## Al$_{2}$GaP$_{3}$ in Cc
r²SCAN+rVV10 results
magnetic moment: 0.00 μB per formula unit

## InMgLi in P6$_{3}$/mmc
r²SCAN+rVV10 results
magnetic moment: 0.00 μB per formula unit

## MnCa$_{2}$TeO$_{6}$ in Fm$\bar{3}$m
rVV10+SOC results
remark: not the ground state
magnetic moment: 5.00 μB per formula unit

## CaGe2 in P-3m1
r2SCAN results
magnetic moment: 0.00 μB per formula unit

## L10 MnNi in P4/mmm
MS2 results
remark: other calculations of this phase find no net moment
magnetic moment: 4.79 μB per formula unit

## MgSO$_{3}$·5H$_{2}$O in Cm
r²SCAN+rVV10 results
magnetic moment: 0.00 μB per formula unit

## CrNdOS$_{2}$ in C2/m
r2SCAN results
remark: 4f moments left out; the magnetic order is undecided
magnetic moment: 3.0 μB per formula unit

## Ti$_{2}$ScNaO$_{6}$ in P2$_{1}$/m
r2SCAN results
magnetic moment: 0.00 μB per formula unit

## BaThF6 in P-6m2
r2SCAN results
magnetic moment: 0.00 μB per formula unit

## Al$_{6}$AgCo$_{5}$ in Cmmm
LAK results
remark: another spin order may be lower
magnetic moment: 3.61 μB per formula unit

## Rh$_{4}$OsHf$_{5}$Mg in R3m
PBE results
magnetic moment: 0.00 μB per formula unit

## PtRhHf in P4/nmm
r2SCAN results
magnetic moment: 0.00 μB per formula unit

## Ba$_{2}$K$_{2}$OTe$_{2}$ in I4/mmm
r2SCAN results
magnetic moment: 0.00 μB per formula unit

## Bi$_{2}$Ba$_{2}$OSe$_{4}$ in P2$_{1}$2$_{1}$2$_{1}$
r2SCAN results
magnetic moment: 0.00 μB per formula unit

## Pt$_{14}$CrNb in P$\bar{1}$
HSE06 results
remark: another spin order may be lower
magnetic moment: 2.40 μB per formula unit

## Fe2(PO4)F3 in P21
PBE results
magnetic moment: 0.00 μB per formula unit

## CoRu$_{2}$Ba$_{3}$O$_{9}$ in P$\bar{3}$m1
r2SCAN results
remark: other calculations of this phase find no net moment
magnetic moment: 3.99 μB per formula unit

## Pt$_{3}$Si$_{2}$ in Cmcm
r2SCAN results
magnetic moment: 0.00 μB per formula unit

## Al$_{3}$YC$_{3}$ in R3m
r2SCAN results
magnetic moment: 0.00 μB per formula unit

## Mg$_{5}$Ti$_{3}$ in Pmmm
PBEsol results
remark: another spin order may be lower
magnetic moment: 1.98 μB per formula unit

## Mn$_{5}$CdSe$_{6}$ in C2/m
WC results
remark: not the ground state
magnetic moment: 22.84 μB per formula unit

## Ni$_{2}$IrTa$_{3}$ in Pmma
PBE results
magnetic moment: 0.00 μB per formula unit

## Y$_{2}$CaS$_{4}$ in Pnma
r²SCANh results
magnetic moment: 0.00 μB per formula unit

## La$_{5}$Si$_{4}$ in P4$_{1}$2$_{1}$2
r2SCAN results
remark: the magnetic order is undecided
magnetic moment: 2.00 μB per formula unit